{"formula": "AsP3", "sg": "Cm", "xc": "r²SCAN + SOC", "remark": "The undoped crystal's own electrons and holes change the coefficient by 10 μV/K or more up to 10¹⁹ per cm³ at 300 K, up to 10²⁰ at 600 K and up to 10²⁰ at 900 K, and the second set's often at heavier doping and lower temperature too. Those values, of which some even have their sign reversed, hang on the gap, and on giving electrons and holes the same relaxation time. r2SCAN usually makes a gap too narrow. HSE06 gives these bands a gap of 0.55 eV", "S_undoped(300 K) [μV/K]": -144, "S_undoped(600 K) [μV/K]": -115, "S_undoped(900 K) [μV/K]": -106}
{"formula": "AsBBa3O3", "sg": "P6_3/mmc", "xc": "DFT (r2SCAN)", "bulk modulus [GPa]": 49}
{"formula": "C4H20Cl4CoN2O4", "sg": "P-1", "xc": "r²SCAN+U+rVV10", "enthalpy of formation [eV per atom]": -0.7}
{"formula": "O6SrV2", "sg": "P-31m", "case": "n-type carriers", "xc": "r²SCAN + SOC", "Seebeck coefficient S at T = 600 K and doping concentration 1e+18 cm⁻³ [μV/K]": -763, "Seebeck coefficient S at T = 600 K and doping concentration 1e+19 cm⁻³ [μV/K]": -564, "Seebeck coefficient S at T = 600 K and doping concentration 1e+20 cm⁻³ [μV/K]": -366, "Seebeck coefficient S at T = 600 K and doping concentration 1e+21 cm⁻³ [μV/K]": -169}
{"formula": "Ba2O5Sc2", "sg": "Pbam", "case": "(010) surface plane, terminated by O over BaSc", "xc": "DFT (r2SCAN)", "surface energy γ [J/m^2]": 0.6}
{"formula": "Al2Au4ScZn", "sg": "R-3m", "xc": "DFT (r2SCAN)", "DOS at the Fermi level [per eV per atom]": 0.38}
{"formula": "Br4O3Pr4", "sg": "Pmm2", "xc": "r²SCAN shifted to the HSE06 gap", "remark": "4f levels left out", "calculated E_onset − E_g [eV]": 0.46, "threshold energy for direct absorption of 10 per micrometer [eV]": 2.02, "absorption coefficient at 589 nm from direct transitions [per μm]": 11, "η_max of an ideal 0.5 μm thick solar cell (direct transitions only) [%]": 18.7}
{"formula": "Si(110)–Zr3Ir interface", "xc": "DFT (r2SCAN)", "γ_int [J/m^2]": -0.20}